Crystal & Symmetry & Method & Result \\
\hline
RbSb & P2$_{1}$2$_{1}$2$_{1}$, No. 19 & SevenNet-l3i5 (machine-learned potential) & unit cell volume (Z = 8) 714.8 Å³ \\
HfZr$_{2}$Rh & P4/mmm, No. 123 & HSE06 & unit cell volume 80.02 Å³; number of formula units Z 1 \\
Fe5Co2Pt2Mn & P4/mmm & PBEsol & unit cell volume 118.2 Å³; number of atoms in the cell 10 \\
cubic InN & - & PET-MAD-S 1.6+D3(BJ) (machine-learned potential) & unit cell volume (Z = 4) 123.6 Å³ \\
In2AlGa3As6 & P1 & r²SCAN & unit cell volume (Z = 1) 294.4 Å³ \\
ZrNbSb & I4/mmm, No. 139 & PET-OMat-S (machine-learned potential) & unit cell volume (12 atoms) 256.4 Å³; volume per atom 21.37 Å³ \\
Ti2WMn2C2 & I4/mmm & PBEsol & unit cell volume (Z = 2) 156.2 Å³ \\
CsSrBrCl$_{2}$ & P4mm, No. 99 & PBEsol & unit cell volume (5 atoms) 188.3 Å³ \\
Fe$_{3}$PtPdNi$_{7}$ & Pmmm, No. 47 & EAM (force field) & unit cell volume (12 atoms) 139.9 Å³; volume per atom 11.66 Å³ \\
Li2LaGaSe4 & I-42m & r2SCAN+rVV10 & unit cell volume (Z = 2) 362.2 Å³ \\
TlScIn$_{2}$Br$_{6}$ & R-3, No. 148 & r2SCAN+rVV10 & unit cell volume (hexagonal axes) 1021 Å³; number of atoms in the cell 30; volume per atom 34.05 Å³ \\
bixbyite Al$_{2}$O$_{3}$ & - & HSE06 & unit cell volume (80 atoms) 699.2 Å³ \\
PbSn4Se5 & I4/mmm & MACE-MPA-0 (machine-learned potential) & unit cell volume (20 atoms) 563.5 Å³ \\
GaBN$_{2}$ & I-42d, No. 122 & PBE & unit cell volume 134.9 Å³; number of atoms in the cell 16 \\
V$_{2}$NiRh$_{5}$ & I4/mmm, No. 139 & r²SCAN & unit cell volume 209.6 Å³; number of atoms in the cell 16; volume per atom 13.10 Å³ \\
MoB & Pnma, No. 62 & r²SCAN & unit cell volume 82.72 Å³; number of formula units Z 4 \\